1. VMoSiGe (space group Pmm2): LDA unit cell volume (8 atoms) 111.9 Å³
2. NbPd$_{6}$Cu (space group Amm2, orthorhombic): PET-OMat-S (machine-learned potential) unit cell volume 727.6 Å³, number of atoms in the cell 48